Calculated properties

Q: What does HSE06 give for interstitial titanium diffusion in yttrium aluminum oxide Y$_3$Al$_5$O$_{12}$ in Ia$\bar{3}$d, #230 (garnet, q=+4) (remark: In r2SCAN a form with the displaced host atom further from the guest, or the host further rearranged, lies up to 0.2 eV below the lowest compact form)?
A: The E$_{mig}$ for 3D diffusion is 1.53 eV.

Task: estimate the r²SCAN result for intermetallic CaY$_4$Pd$_{15}$ in P4/mmm, #123.
Answer: average imaginary part of the interband relative permittivity (800–2500 nm) 8.9

Q: What does r²SCAN give for intermetallic ScMgRh$_4$Al$_2$ in P4/mmm, #123?
A: The ε″ (interband, 0.5 eV) is 32, the ε″ (interband, 0.75 eV) is 32, the ε″ (interband, 1 eV) is 33, the ε″ (interband, 1.25 eV) is 27, the ε″ (interband, 1.5 eV) is 22 and the ε″ (interband, 2 eV) is 20.

Task: estimate the LDA result for Tl$_4$As$_3$Bi in P$\bar{4}$3m, #215.
Answer: density of states within about 0.2 eV of the Fermi energy 0.135 states/eV per atom, VRH shear modulus G 15.51 GPa, E$_{VRH}$ 41.86 GPa, C$_{11}$ 60.45 GPa, C$_{12}$ 39.46 GPa and C$_{44}$ 20.15 GPa